Calculated properties

NaTbS2 [R-3m], holes by HSE06 → Seebeck coefficient at 900 K (doping 1e+18 per cm³) 773 μV/K, Seebeck coefficient at 900 K (doping 1e+19 per cm³) 575 μV/K, Seebeck coefficient at 900 K (doping 1e+20 per cm³) 378 μV/K, Seebeck coefficient at 900 K (doping 1e+21 per cm³) 189 μV/K